formula & space group & case & functional & result \\
\hline
Y4O4S3 & Amm2 & at 600 K & r²SCAN & median heat-carrier speed in the most thermally conductive direction 2.2 km s⁻¹; τ_median of heat carriers along the axis of largest κ 2.2 ps \\
α-germanium(II) sulfide & - & at 300 K & r²SCAN+rVV10 & median group velocity of heat-carrying phonons along the direction of lowest thermal conductivity 1.5 km s⁻¹; median phonon lifetime (heat-carrying modes, minimum-κ direction) 22 ps \\
FeMg₂O₄ & Cmmm, #65 & at 300 K & r²SCAN+U & median group velocity of heat-carrying phonons along the direction of lowest thermal conductivity 3.5 km s⁻¹; median phonon lifetime (heat-carrying modes, minimum-κ direction) 8.5 ps \\
Pt₂TlSe₃ & P3̄m1, #164 & at 600 K & r²SCAN & median group velocity of heat-carrying phonons along the direction of lowest thermal conductivity 0.68 km s⁻¹; median phonon lifetime (heat-carrying modes, minimum-κ direction) 16 ps \\
AgAl5Te8 & P-42m & at 300 K & r²SCAN+rVV10 & median group velocity of heat-carrying phonons along the direction of lowest thermal conductivity 1.1 km s⁻¹; median phonon lifetime (heat-carrying modes, minimum-κ direction) 65 ps \\
Gd₆Cs₂N₂Te₇ & C2/m, #12 & at 600 K & r²SCAN+rVV10 & median heat-carrier speed in the most thermally conductive direction 1.2 km s⁻¹; τ_median of heat carriers along the axis of largest κ 3.2 ps \\
KSn₄P₃O₁₂ & R3c, #161 & at 300 K & r²SCAN & median vg of heat-carrying phonons 1.6 km s⁻¹ \\
CdGdCsTe₃ & Cmcm, #63 & at 300 K & r²SCAN+rVV10 & median heat-carrier speed in the most thermally conductive direction 1.1 km s⁻¹; τ_median of heat carriers along the axis of largest κ 12 ps \\
VPbO₃Cl & Pnma, #62 & at 300 K & r²SCAN+rVV10 & median group velocity of heat-carrying phonons along the direction of lowest thermal conductivity 1.6 km s⁻¹; median phonon lifetime (heat-carrying modes, minimum-κ direction) 12 ps \\
ZnMoO4 & P2/c & at 600 K & r²SCAN & median heat-carrier speed in the most thermally conductive direction 2.5 km s⁻¹; τ_median of heat carriers along the axis of largest κ 0.82 ps \\
MnZnGeO₄ & Pnma, #62 & at 300 K & r²SCAN+U & median group velocity of heat-carrying phonons along the direction of lowest thermal conductivity 2.0 km s⁻¹; median phonon lifetime (heat-carrying modes, minimum-κ direction) 6.3 ps \\
RbEu(SO4)2 & C2/c & at 300 K & r²SCAN & median heat-carrier speed in the most thermally conductive direction 1.5 km s⁻¹; τ_median of heat carriers along the axis of largest κ 5.0 ps \\